Computed values

Compound, Space group, Method, Result
Y₃Al₂, P4/mbm, r2SCAN, field gradient Vzz (Al) -1.09 ×10²¹ V/m²; field gradient's asymmetry (Al) 0.94; quadrupole coupling size (Al) 3.85 MHz; highest NQR line (Al) 1.03 MHz
Zr₄Co₃Al₁₆, P4/mmm, r2SCAN, field gradient Vzz (Zr) 3.34 ×10²¹ V/m²; field gradient's asymmetry (Zr) 0.08; quadrupole coupling size (Zr) 14.2 MHz; highest NQR line (Zr) 4.26 MHz
CsTlCdF₆, Imma, r2SCAN, field gradient Vzz (Cd) -8.02 ×10²¹ V/m²; field gradient's asymmetry (Cd) 0.47
NiSnP, P2₁/c, r2SCAN, field gradient Vzz (Ni) -3.22 ×10²¹ V/m²; field gradient's asymmetry (Ni) 0.23; quadrupole coupling size (Ni) 12.6 MHz; highest NQR line (Ni) 6.35 MHz; field gradient Vzz (Sn) 7.35 ×10²¹ V/m²; field gradient's asymmetry (Sn) 0.61
ScMnSn, P6̄2m, r2SCAN, field gradient Vzz (Sc) -0.90 ×10²¹ V/m²; field gradient's asymmetry (Sc) 0.39; quadrupole coupling size (Sc) 4.79 MHz; highest NQR line (Sc) 1.01 MHz; field gradient Vzz (Mn) 2.15 ×10²¹ V/m²; field gradient's asymmetry (Mn) 0.90
TlCrSeO₆, P312, r2SCAN, field gradient Vzz (Se) 2.11 ×10²¹ V/m²; field gradient's asymmetry (Se) 0.05; field gradient Vzz (O) 14.1 ×10²¹ V/m²; field gradient's asymmetry (O) 0.78; quadrupole coupling size (O) 8.76 MHz; highest NQR line (O) 2.40 MHz
CdTi(PO₄)₂, C2/m, r2SCAN, field gradient Vzz (Cd) -16.3 ×10²¹ V/m²; field gradient's asymmetry (Cd) 0.51; field gradient Vzz (Ti) -5.63 ×10²¹ V/m²; field gradient's asymmetry (Ti) 0.19; quadrupole coupling size (Ti) 33.6 MHz; highest NQR line (Ti) 7.18 MHz
C₁₃H₁₃F₃N₂O₄S, P1̄, r²SCAN+rVV10, field gradient Vzz (S) 3.08 ×10²¹ V/m²; field gradient's asymmetry (S) 0.11; quadrupole coupling size (S) 5.18 MHz; highest NQR line (S) 2.59 MHz
Fe₂Co₂Al₇, C2/m, r2SCAN, field gradient Vzz (Fe) -5.02 ×10²¹ V/m²; field gradient's asymmetry (Fe) 0.52; field gradient Vzz (Co) 1.52 ×10²¹ V/m²; field gradient's asymmetry (Co) 0.70; quadrupole coupling size (Co) 15.5 MHz; highest NQR line (Co) 3.14 MHz
Ca₈Rh₂Ga, Cm, r2SCAN, field gradient Vzz (Rh) -2.78 ×10²¹ V/m²; field gradient's asymmetry (Rh) 0.26; field gradient Vzz (Ga) 1.19 ×10²¹ V/m²; field gradient's asymmetry (Ga) 0.99; quadrupole coupling size (Ga) 4.93 MHz; highest NQR line (Ga) 2.84 MHz
SrCmI₄, C2/c, r²SCAN+rVV10, field gradient Vzz (Sr) -2.25 ×10²¹ V/m²; field gradient's asymmetry (Sr) 0.63; quadrupole coupling size (Sr) 16.6 MHz; highest NQR line (Sr) 2.68 MHz
C₁₄H₈Cl₂N₄, P2₁/c, r²SCAN+rVV10, field gradient Vzz (Cl) 35.4 ×10²¹ V/m²; field gradient's asymmetry (Cl) 0.13; quadrupole coupling size (Cl) 70.0 MHz; highest NQR line (Cl) 35.1 MHz
La4RhGa3, Pmm2, r2SCAN, field gradient Vzz (Rh) -9.29 ×10²¹ V/m²; field gradient's asymmetry (Rh) 0.58
ZrTaC, Pmmn, r2SCAN, field gradient Vzz (Zr) 8.50 ×10²¹ V/m²; field gradient's asymmetry (Zr) 0.21; quadrupole coupling size (Zr) 36.2 MHz; highest NQR line (Zr) 10.8 MHz; field gradient Vzz (Ta) -28.4 ×10²¹ V/m²; field gradient's asymmetry (Ta) 0.02
NdRh3B2, P6/mmm, r2SCAN, field gradient Vzz (Rh) 4.87 ×10²¹ V/m²; field gradient's asymmetry (Rh) 0.86; field gradient Vzz (B) -0.31 ×10²¹ V/m²; field gradient's asymmetry (B) 0.00; quadrupole coupling size (B) 0.301 MHz; highest NQR line (B) 0.151 MHz
C15H18ClNO2, P21, r²SCAN+rVV10, field gradient Vzz (N) -3.34 ×10²¹ V/m²; field gradient's asymmetry (N) 0.28; quadrupole coupling size (N) 1.65 MHz; highest NQR line (N) 1.35 MHz; field gradient Vzz (Cl) 34.1 ×10²¹ V/m²; field gradient's asymmetry (Cl) 0.14